DFT results

Task: estimate the r²SCAN result for Sr$_{3}$Ga$_{3}$Al$_{8}$ (Immm).
Answer: 11 component of the elastic stiffness tensor in Voigt notation 91.0 GPa, 12 component of the elastic stiffness tensor in Voigt notation 41.5 GPa, 13 component of the elastic stiffness tensor in Voigt notation 30.2 GPa, 22 component of the elastic stiffness tensor in Voigt notation 80.3 GPa, 23 component of the elastic stiffness tensor in Voigt notation 31.3 GPa and 33 component of the elastic stiffness tensor in Voigt notation 84.4 GPa

Task: estimate the r²SCAN result for Cu$_{2}$IrO$_{5}$ (C2/c).
Answer: 11 component of the elastic stiffness tensor in Voigt notation 216 GPa, 12 component of the elastic stiffness tensor in Voigt notation 115 GPa, 13 component of the elastic stiffness tensor in Voigt notation 128 GPa, 22 component of the elastic stiffness tensor in Voigt notation 214 GPa, 23 component of the elastic stiffness tensor in Voigt notation 116 GPa and 33 component of the elastic stiffness tensor in Voigt notation 324 GPa

Q: What does r²SCAN give for CuPS (Pnma)?
A: The 11 component of the elastic stiffness tensor in Voigt notation is 200 GPa, the 12 component of the elastic stiffness tensor in Voigt notation is 36.7 GPa, the 13 component of the elastic stiffness tensor in Voigt notation is 66.2 GPa, the 22 component of the elastic stiffness tensor in Voigt notation is 128 GPa, the 23 component of the elastic stiffness tensor in Voigt notation is 68.9 GPa and the 33 component of the elastic stiffness tensor in Voigt notation is 135 GPa.

Q: What does r²SCAN give for MnRh$_{4}$Al$_{3}$ (Pmmm)?
A: The 11 component of the elastic stiffness tensor in Voigt notation is 348 GPa, the 12 component of the elastic stiffness tensor in Voigt notation is 132 GPa, the 13 component of the elastic stiffness tensor in Voigt notation is 135 GPa, the 22 component of the elastic stiffness tensor in Voigt notation is 354 GPa, the 23 component of the elastic stiffness tensor in Voigt notation is 119 GPa and the 33 component of the elastic stiffness tensor in Voigt notation is 361 GPa.

Task: estimate the r²SCAN result for Sc$_{2}$In$_{2}$N (R$\bar{3}$m).
Answer: 11 component of the elastic stiffness tensor in Voigt notation 171 GPa, 12 component of the elastic stiffness tensor in Voigt notation 56.3 GPa, 13 component of the elastic stiffness tensor in Voigt notation 35.2 GPa, 33 component of the elastic stiffness tensor in Voigt notation 225 GPa, 44 component of the elastic stiffness tensor in Voigt notation 20.2 GPa and 14 component of the elastic stiffness tensor in Voigt notation 11.2 GPa

Task: estimate the r²SCAN result for Mo2GeB (P63/mmc).
Answer: 11 component of the elastic stiffness tensor in Voigt notation 321 GPa, 12 component of the elastic stiffness tensor in Voigt notation 134 GPa, 13 component of the elastic stiffness tensor in Voigt notation 200 GPa, 33 component of the elastic stiffness tensor in Voigt notation 297 GPa and 44 component of the elastic stiffness tensor in Voigt notation 197 GPa

Q: What does r²SCAN give for triclinic RbSO4F (P-1)?
A: The 44 component of the elastic stiffness tensor in Voigt notation is 8.9 GPa, the 55 component of the elastic stiffness tensor in Voigt notation is 12.0 GPa, the 66 component of the elastic stiffness tensor in Voigt notation is 10.4 GPa, the 14 component of the elastic stiffness tensor in Voigt notation is -0.4 GPa, the 15 component of the elastic stiffness tensor in Voigt notation is 2.5 GPa and the 16 component of the elastic stiffness tensor in Voigt notation is -0.7 GPa.

Q: What does r²SCAN give for CaPd$_{3}$Ge$_{2}$ (P6/mmm)?
A: The 11 component of the elastic stiffness tensor in Voigt notation is 158 GPa, the 12 component of the elastic stiffness tensor in Voigt notation is 79.0 GPa, the 13 component of the elastic stiffness tensor in Voigt notation is 90.5 GPa, the 33 component of the elastic stiffness tensor in Voigt notation is 245 GPa and the 44 component of the elastic stiffness tensor in Voigt notation is 48.2 GPa.

Q: What does r²SCAN give for MgInGaS$_{4}$ (I$\bar{4}$)?
A: The 11 component of the elastic stiffness tensor in Voigt notation is 53.3 GPa, the 12 component of the elastic stiffness tensor in Voigt notation is 31.9 GPa, the 13 component of the elastic stiffness tensor in Voigt notation is 30.0 GPa, the 33 component of the elastic stiffness tensor in Voigt notation is 56.8 GPa, the 44 component of the elastic stiffness tensor in Voigt notation is 29.6 GPa and the 66 component of the elastic stiffness tensor in Voigt notation is 31.9 GPa.

Q: What does r²SCAN give for ordered CaAu$_{2}$In$_{0.5}$Ga$_{1.5}$ (P$\bar{4}$m2)?
A: The 11 component of the elastic stiffness tensor in Voigt notation is 105 GPa, the 12 component of the elastic stiffness tensor in Voigt notation is 53.7 GPa, the 13 component of the elastic stiffness tensor in Voigt notation is 78.0 GPa, the 33 component of the elastic stiffness tensor in Voigt notation is 119 GPa, the 44 component of the elastic stiffness tensor in Voigt notation is 22.5 GPa and the 66 component of the elastic stiffness tensor in Voigt notation is 19.6 GPa.

Q: What does r²SCAN give for LiRuGa$_{2}$ (Fm$\bar{3}$m)?
A: The 11 component of the elastic stiffness tensor in Voigt notation is 151 GPa, the 12 component of the elastic stiffness tensor in Voigt notation is 123 GPa and the 44 component of the elastic stiffness tensor in Voigt notation is 97.5 GPa.

Task: estimate the r2SCAN+rVV10 result for Ba$_{3}$Sc$_{2}$Bi$_{4}$ (C2/m).
Answer: 46 component of the elastic stiffness tensor in Voigt notation 1.4 GPa

Task: estimate the r2SCAN+rVV10 result for C6H10NNaO9S (P-1).
Answer: 24 component of the elastic stiffness tensor in Voigt notation 1.9 GPa, 25 component of the elastic stiffness tensor in Voigt notation -3.0 GPa, 26 component of the elastic stiffness tensor in Voigt notation 1.5 GPa, 34 component of the elastic stiffness tensor in Voigt notation -0.1 GPa, 35 component of the elastic stiffness tensor in Voigt notation -2.5 GPa and 36 component of the elastic stiffness tensor in Voigt notation -3.7 GPa

Task: estimate the r²SCAN result for Nb5Si3N (P63/mcm).
Answer: 11 component of the elastic stiffness tensor in Voigt notation 416 GPa, 12 component of the elastic stiffness tensor in Voigt notation 137 GPa, 13 component of the elastic stiffness tensor in Voigt notation 130 GPa, 33 component of the elastic stiffness tensor in Voigt notation 338 GPa and 44 component of the elastic stiffness tensor in Voigt notation 125 GPa

Task: estimate the r²SCAN result for V$_{2}$Rh$_{5}$Pt (Amm2).
Answer: 44 component of the elastic stiffness tensor in Voigt notation 151 GPa, 55 component of the elastic stiffness tensor in Voigt notation 106 GPa and 66 component of the elastic stiffness tensor in Voigt notation 104 GPa

Q: What does r²SCAN give for Hf$_{3}$MnN (Cmcm)?
A: The 11 component of the elastic stiffness tensor in Voigt notation is 295 GPa, the 12 component of the elastic stiffness tensor in Voigt notation is 92.7 GPa, the 13 component of the elastic stiffness tensor in Voigt notation is 61.7 GPa, the 22 component of the elastic stiffness tensor in Voigt notation is 229 GPa, the 23 component of the elastic stiffness tensor in Voigt notation is 89.3 GPa and the 33 component of the elastic stiffness tensor in Voigt notation is 223 GPa.